tetragonal PbTiO3(100) with a cubic CaTe(100) overlayer; r2SCAN+rVV10; interfacial work of separation 0.641 J/m²; minimum atom–atom distance between film and substrate 2.40 Å; interface dipole Δ 0.677 eV
ZrIrGa5 (space group P4/mmm), -1% biaxial strain in the (001) plane; v2-sregTM; DOS within ~0.2 eV of EF 0.359 states/eV per atom
In2Al5Sb7 (space group R3m); DFT-r2SCAN; wavenumber of the lowest-lying optical phonon at the Brillouin zone centre (negative if imaginary) 26.13 cm⁻¹
Rh5AgZn6 (space group Immm); DFT-r2SCAN; ρλ product along the least favorable axis 14.7 ×10⁻¹⁶ Ω m²
Fe2Te4O11 (space group P21/c); r2SCAN+U; distance to the convex hull 0.0 meV atom⁻¹; calculated density 5.39 g/cm^3; formation energy with SOC -1.306 eV/atom
KNaLaNbO5 (space group P4/nmm); DFT-r2SCAN; distance to the convex hull 0.0 meV atom⁻¹; E_coh 5.87 eV/atom; calculated density 4.47 g/cm^3
NaCrTiS4 (space group Cm), at 2.5 GPa; DFT-HSE06; wavenumber of the lowest-lying optical phonon at the Brillouin zone centre (negative if imaginary) 73.73 cm⁻¹
Ba2MgReO6 (space group Fm-3m); DFT-r2SCAN; calculated band gap in the presence of spin-orbit coupling 0.00 eV
RuRh3Pt12 (space group P4/mmm); DFT-r2SCAN; number of electrons in occupied 4d states per Ru atom 7.1; occupied Ru 4d band center relative to the Fermi level -3.10 eV; number of electrons in occupied 4d states per Rh atom 8.2; occupied Rh 4d band center relative to the Fermi level -2.63 eV; number of electrons in occupied 5d states per Pt atom 8.9; occupied Pt 5d band center relative to the Fermi level -3.68 eV
La3In5S12 (space group Ia-3d); DFT-HSE06; calculated Eg^dir 2.51 eV; calculated band gap in the presence of spin-orbit coupling 2.50 eV
Zr25Te48 (space group P3); DFT-r2SCAN; heat of formation -1.04 eV/atom
Tl2BaGeBr6 (space group P21/c); r2SCAN+rVV10; EFG Vzz (Ge) -0.67 ×10²¹ V/m²; Ge quadrupolar asymmetry parameter ηQ 0.40; unsigned quadrupole coupling constant (QCC) of Ge 3.18 MHz; max. NQR freq. (Ge) 0.524 MHz
Hg5MnSe2Te4 (space group P3m1); r2SCAN+rVV10 (remark: not the ground state); volume per atom 32.2 Å³/atom
Cs2PbBrCl3 (space group I4mm); r2SCAN+rVV10 shifted to the HSE06 gap; refractive index in the long-wavelength limit 1.81; high-frequency relative permittivity 3.27; refractive index at a wavelength of 589 nm 1.87; Δn(λ → ∞) 0.011; optical anisotropy Δn (589 nm) 0.033; Vd 15
C3H5NO2SZn (space group P212121); r2SCAN+rVV10 and r2SCAN; electron Fröhlich coupling constant 4.47; Eb (electron polaron) 134 meV; Fröhlich coupling constant α for holes 4.55; hole polaron binding energy 135 meV; polaron effective mass mp* (holes) 6.4 m0
CaRhO3 (space group Cmcm); DFT-r2SCAN; N_3d(EF) of Ca in states/(eV·Ca atom) 0.017; N_4d(EF) of Rh in states/(eV·Rh atom) 0.77; N_2p(EF) of O in states/(eV·O atom) 0.22
keatite (SiO2) (space group P43212), Se_Si center (site 1 of 2), 1 in 12; DFT-r2SCAN; substitutional energy 8.47 eV
NaTeO3F (0 1 1) (space group P21/c); r2SCAN+rVV10; specific surface energy 0.38 J/m²
CaYAu3 (space group Cmcm); DFT-r2SCAN; mean atoms-in-molecules (AIM) charge on Ca 1.37 e; mean atoms-in-molecules (AIM) charge on Y 1.85 e; mean atoms-in-molecules (AIM) charge on Au -1.08 e
TlIn2F4 (space group P1); DFT-r2SCAN; volume per atom 18.9 Å³/atom
LaFeC (space group P42/mmc), double counting: fixed, bands: r2scan, kelvin: 600; r2SCAN+DMFT at 600 K with a fixed double counting; change in resistivity ρ on lowering the assumed scattering rate from Γ to Γ/10 13 %; paramagnetic PF (DMFT, 600 K) 0.0 μW/(cm K²); κel (DMFT, PM phase, T = 600 K) 6.0 W/m-K
alpha-Na2S2; DFT-r2SCAN; rms atomic displacement of sodium per Cartesian direction at 0 K 0.072 Å; rms atomic displacement of sulfur per Cartesian direction at 0 K 0.062 Å
SrAu3Al3 (space group Pmmn); DFT-r2SCAN; reflectance dip wavelength 470 nm; reflectivity at the bottom of the spectral dip 46 %
LaBi2O4I (space group P4/mmm), at 300 K; DFT-r2SCAN; median heat-carrier MFP 16 nm; median heat-carrier speed 1.9 km/s; median relaxation time of heat-carrying phonons 9.8 ps